At the GFN1-xTB (tight binding) level, Ga5AlP3As3 [Cm] shows a conventional cell volume (24 atoms) of 548.4 Å³ and a volume per atom of 22.85 Å³. According to r²SCAN+rVV10, AuIn24As7Se48 [P1] has a conventional cell volume (80 atoms) of 2182 Å³. According to PBE+D3(BJ), ScSb3Te6 [R3m] has a conventional cell volume (hexagonal axes, Z = 3) of 923.4 Å³. At the r²SCAN level, ScPt4Al [I4/mmm] shows a conventional cell volume (24 atoms) of 369.4 Å³. According to PET-OMat-S (machine-learned potential), RuPdSi [F-43m] has a conventional cell volume of 181.2 Å³, a number of atoms in the cell of 12 and a volume per atom of 15.10 Å³. According to PET-OMat-S (machine-learned potential), MgCd2Zn3Se6 [P31m] has a conventional cell volume of 314.5 Å³ and a number of atoms in the cell of 12. According to PET-OMAD-S (machine-learned potential), Zn3S2Te [P3m1] has a conventional cell volume (Z = 1) of 132.0 Å³. At the MACE-MPA-0 (machine-learned potential) level, Li3Co2TaO6 [C2/m] shows a conventional cell volume (Z = 2) of 240.4 Å³. At the PET-OMAD-S (machine-learned potential) level, Al2GaP2As [Imm2] shows a conventional cell volume (Z = 2) of 253.6 Å³. According to LDA, SeAt [P-1] (remark: doubtful: it relaxed to a cell whose proportions differ from the given one's by over 8%) has a conventional cell volume of 157.8 Å³, a number of atoms in the cell of 4 and a volume per atom of 39.45 Å³. According to r²SCAN+D3(BJ)-ATM, KLaS2 [P63/mmc] has a conventional cell volume of 230.6 Å³, a number of formula units Z of 2 and a volume per atom of 28.82 Å³. At the HSE06 level, SrAg2 [C2/m] shows a conventional cell volume of 318.2 Å³ and a number of formula units Z of 4. At the PBE level, WC-type TaN shows a conventional cell volume (Z = 1) of 21.89 Å³. At the SevenNet-l3i5 (machine-learned potential) level, RhCo4NiGa2 [R-3m] shows a conventional cell volume (hexagonal axes, 24 atoms) of 289.0 Å³. According to CHGNet 0.3.0 (machine-learned potential), wurtzite CuCl has a conventional cell volume (4 atoms) of 78.81 Å³. According to GAM, Sr4Rh2Au2CN [I4/mmm] has a conventional cell volume (20 atoms) of 479.9 Å³. According to r²SCAN+U, Co2(AsO4)F [I41/amd] has a conventional cell volume of 393.6 Å³, a number of formula units Z of 4 and a volume per atom of 12.30 Å³. According to SevenNet-l3i5 (machine-learned potential), Ga2Al3P5 [Cm] has a conventional cell volume (20 atoms) of 415.7 Å³ and a volume per atom of 20.78 Å³. At the optB88-vdW level, Mg4Pd3Zn [R-3m] shows a conventional cell volume (hexagonal axes) of 393.4 Å³, a number of formula units Z of 3 and a volume per atom of 16.39 Å³. At the r²SCAN level, PdBe3 [I4/mmm] shows a conventional cell volume (8 atoms) of 79.12 Å³ and a volume per atom of 9.890 Å³. According to HISS, CdHgSe2 [I-42d] has a conventional cell volume (16 atoms) of 458.5 Å³ and a volume per atom of 28.66 Å³. At the PBEsol level, NbP [I41md] shows a conventional cell volume (Z = 4) of 125.5 Å³. At the r²SCAN+rVV10 level, BSe2 [P21/c] shows a conventional cell volume of 574.3 Å³ and a number of formula units Z of 8. At the optB88-vdW level, HfNCl [Pmmn] shows a conventional cell volume (Z = 2) of 115.1 Å³.